Computed values

1. tetragonal Rb3RuOF5 (I4mm, No. 107): r²SCAN electrons per atom (filled shells, F 2p) 5.7, band centre from the valence band top (filled shells, F 2p) -4.85 eV
2. tetragonal Hf2CoNi (P4/mmm, No. 123): r²SCAN interband ε2 (0.5 eV) 83, interband ε2 (0.75 eV) 53, interband ε2 (1 eV) 31, interband ε2 (1.25 eV) 22, interband ε2 (1.5 eV) 17, interband ε2 (2 eV) 14
3. La2CuGe6 (Amm2): r²SCAN resistivity times mean free path along worst axis 49.6 ×10⁻¹⁶ Ω m²
4. tetragonal Sc6AlSn (P4/mmm, No. 123): rev-vdW-DF2 density of states within about 0.2 eV of the Fermi level 1.733 states/eV per atom